- AgCd₂AlSe₄ (I4̄2m): DFT-HSE06 calculated Eg (direct) 1.86 eV
- Fr2PCl5 (I4mm): r2SCAN+rVV10 calculated Eg (direct) 3.37 eV, calculated fundamental gap including spin–orbit effects 3.20 eV, calculated lowest direct bandgap including spin-orbit interaction 3.37 eV
- Ag₂P₂O₇ (C2/c): DFT-HSE06 calculated Eg (direct) 2.08 eV
- Cs₂SnI₆ double perovskite: RPBE calculated Eg (direct) 0.65 eV